Computed values

r2SCAN meta-GGA predicts that the Pr₅GeSi₂ (001) surface [No. 140] (2 Pr termination above PrSi₂) has a workfunction of 3.02 eV.

r2SCAN meta-GGA gives the (10-10) surface of Y10IrAl3 [P63/mmc] (ending in Y over 2 Al) a workfunction of 3.39 eV.

r2SCAN meta-GGA gives the In₅Co₂Zr₄ (100) surface [No. 10] a workfunction of 4.48 eV.

rev-vdW-DF2 predicts that the (20-1) surface of ScTeSe4 [C2/m] has a workfunction of 5.09 eV.

r2SCAN meta-GGA predicts that the Ti₂LaCaO₆ (010) surface [No. 31] (2 O termination above Ca) has a workfunction of 2.96 eV.

r2SCAN meta-GGA gives the Al₂Mn (101) surface [No. 15] a workfunction of 4.28 eV.

DFT-LDA gives the tungsten diarsenide (010) surface [No. 36] (t_film = 5.9 Å) a workfunction of 5.08 eV.

r2SCAN meta-GGA gives the (100) surface of Mn6Ga2C [P4/mmm] (ending in Mn4C over Mn2Ga2) a workfunction of 4.45 eV.